crystal & space group & theory & result \\
\hline
Pd6Au2Zn & C2/m & r2SCAN meta-GGA & bulk modulus 172 GPa \\
LaTi2PdAu & I4mm & r2SCAN meta-GGA & density 8.295 g/cm³; mean distance to the nearest neighbour 2.744 Å; lattice constant a 4.470 Å; lattice constant c 10.78 Å; mean distance from the Au site to its 5 nearest neighbours 2.663 Å \\